DFT results

VMn2Ru3 (space group P4/mmm) / r2SCAN meta-GGA / imaginary dielectric function ε2 (interband only) at 3 eV 26 / imaginary dielectric function ε2 (interband only) at 5 eV 11
Ga₅InMg₂ (space group Pbam) / r2SCAN meta-GGA / imaginary dielectric function ε2 (interband only) at 3 eV 7.4 / imaginary dielectric function ε2 (interband only) at 5 eV 1.7
Ru₄Ta₃Mg (space group I4/mmm) / r2SCAN meta-GGA / imaginary dielectric function ε2 (interband only) at 0.5 eV 55 / imaginary dielectric function ε2 (interband only) at 0.75 eV 30 / imaginary dielectric function ε2 (interband only) at 1 eV 24 / imaginary dielectric function ε2 (interband only) at 1.25 eV 21 / imaginary dielectric function ε2 (interband only) at 1.5 eV 23 / imaginary dielectric function ε2 (interband only) at 2 eV 26
ZnAuRuSc (space group Pmmm) / r2SCAN meta-GGA / imaginary dielectric function ε2 (interband only) at 0.5 eV 54 / imaginary dielectric function ε2 (interband only) at 0.75 eV 40 / imaginary dielectric function ε2 (interband only) at 1 eV 36 / imaginary dielectric function ε2 (interband only) at 1.25 eV 33 / imaginary dielectric function ε2 (interband only) at 1.5 eV 38 / imaginary dielectric function ε2 (interband only) at 2 eV 24
RhTaP (space group Pnma) / r2SCAN meta-GGA / imaginary dielectric function ε2 (interband only) at 0.5 eV 46 / imaginary dielectric function ε2 (interband only) at 0.75 eV 25 / imaginary dielectric function ε2 (interband only) at 1 eV 22 / imaginary dielectric function ε2 (interband only) at 1.25 eV 22 / imaginary dielectric function ε2 (interband only) at 1.5 eV 20 / imaginary dielectric function ε2 (interband only) at 2 eV 23
YFe8Al4 (space group I4/mmm) / r2SCAN meta-GGA / imaginary dielectric function ε2 (interband only) at 3 eV 11 / imaginary dielectric function ε2 (interband only) at 5 eV 6.9
La2Rh2Si (space group C2/c) / r2SCAN meta-GGA / imaginary dielectric function ε2 (interband only) at 3 eV 18 / imaginary dielectric function ε2 (interband only) at 5 eV 8.4
Pd₄Ba₃As₄ (space group Pmmm) / r2SCAN meta-GGA / imaginary dielectric function ε2 (interband only) at 3 eV 8.6 / imaginary dielectric function ε2 (interband only) at 5 eV 6.7